DFT results

BaCo2O3 (P2/m) / DFT-PBEsol (remark: doubtful: it relaxed to a cell whose proportions differ from the given one's by over 8%) / unit cell volume (6 atoms) 85.60 Å³ / volume per atom 14.27 Å³
In₃TiSn₂O₆ (C2/m, #12) / MACE-MPA-0 (machine-learned potential) / conventional cell volume (48 atoms) 763.4 Å³
Pd₄AgAu₃Zn₂ (Amm2, #38) / PET-OMAD-S (machine-learned potential) / unit cell volume (20 atoms) 301.9 Å³
diyttrium tritelluride (C2/m, #12) / r2SCAN+rVV10 / volume of the unit cell (20 atoms) 686.4 Å³
tetragonal mercury monoxide / DFT-r2SCAN / volume of the conventional unit cell (Z = 2) 57.95 Å³
SrPtIn (Pnma) / DFT-r2SCAN / volume of the unit cell 294.0 Å³ / number of atoms in the cell 12 / volume per atom 24.50 Å³
BaAu2GaIn (F222) / DFT-r2SCAN / cell volume 496.9 Å³ / number of atoms in the cell 20
Cd₄MgZnSe₅Te (Cm, #8) / DFT-r2SCAN / cell volume (24 atoms) 682.4 Å³
Ca₂PdAu (Fm-3m, #225) / DFT-r2SCAN / unit cell volume (16 atoms) 361.1 Å³
ThAsTe (P2₁/c, #14) / DFT-PBE / conventional cell volume 333.4 Å³ / number of atoms in the cell 12
cobalt monosilicide (C2/m, #12) / DFT-r2SCAN / volume of the conventional unit cell (16 atoms) 184.5 Å³
Al2InGa3As2Sb4 (C2) / DFT-PBEsol / cell volume (24 atoms) 527.7 Å³
Sb₇O₆F₃ (R3m, #160) / r2SCAN+rVV10 / unit cell volume (hexagonal axes, 48 atoms) 985.4 Å³
B₂Te₅ (I4/m, #87) / LAK / volume of the unit cell (14 atoms) 416.4 Å³ / volume per atom 29.74 Å³
Co₂Pd₂Pt (P4₁2₁2, #92) / DFT-r2SCAN / cell volume 272.0 Å³ / number of atoms in the cell 20 / volume per atom 13.60 Å³
ordered Rb₀.₅Li₀.₅CuBr₂ (I222, #23) / r2SCAN+rVV10 / unit cell volume 449.0 Å³ / number of atoms in the cell 16
Sn₃Ge₂Si (P3m1, #156) / DFT-PBEsol / unit cell volume 168.4 Å³ / number of atoms in the cell 6
ScNbS₄ (P2/m, #10) / PBE+D3(BJ) / volume of the conventional unit cell 118.9 Å³ / number of formula units Z 1
Tl₄TbTe₅ (R-3m, #166) / r2SCAN+rVV10 / unit cell volume (hexagonal axes, Z = 3) 1005 Å³ / volume per atom 33.50 Å³
Cu₅Al (P-62m, #189) / DFT-r2SCAN / cell volume 71.04 Å³ / number of formula units Z 1 / volume per atom 11.84 Å³
Al₃GaS₄F₄ (P3m1, #156) / r2SCAN+D3(BJ) / conventional cell volume 227.7 Å³ / number of formula units Z 1 / volume per atom 18.98 Å³
Nb₂WMo₆ (C2/m, #12) / DFT-r2SCAN / conventional cell volume 290.2 Å³ / number of formula units Z 2
Sr₂Ag₃GaAl₄ (P-4m2, #115) / DFT-r2SCAN / unit cell volume (Z = 1) 217.6 Å³
TiMo2Ga9 (Fmmm) / HSEsol / cell volume V (Z = 4) 702.6 Å³ / volume per atom 14.64 Å³